Within r2SCAN + spin-orbit coupling, Ba2SiTe4 (P2_1/m) is found to have a thermoelectric power of the undoped crystal at 600 K of 222 μV/K and a thermoelectric power of the undoped crystal at 900 K of 137 μV/K.

Within r²SCAN, VNiPd14 (P4/mmm) is found to have a degree of transport spin polarisation of 10 %.

Ga4P3As (P-43m) (lattice parameters set to Ga4P3Sb values) was studied in r²SCAN, where its mean NN distance equals 2.428 Å and its ⟨d⟩ from the As site to its 4 NNs equals 2.475 Å.

Within r2SCAN+rVV10 shifted to the HSE06 gap, Sr5Sb3F (I4/mcm) is found to have an ordinary index no at 589 nm (E ⊥ c) of 3.58 and a refractive index n in the crystallographic c direction at λ = 589 nm of 3.51.

MgIn2TiO6 (R3) (temp. 600 K) was studied in r²SCAN, where its κL along a equals 4.0 W/(m·K), its lattice thermal conductivity along the b axis equals 4.0 W/(m·K) and its κph ∥ c equals 3.8 W/(m·K).

amorphous Sb40Ge8Se52 was studied in r2SCAN with HSE06's shift (remark: a learned potential made the glass), where its n(1550 nm) equals 3.655.

K3CdF7 (Cm) was studied in HSE, where its calculated Eg^dir equals 2.74 eV.

half-Heusler TmPtSb was studied in r²SCAN (remark: 4f levels left out), where its energy above hull (E_hull) equals 0.0 meV per atom, its density ρ equals 11.69 g/cc and its formation energy with SOC equals -1.360 eV per atom.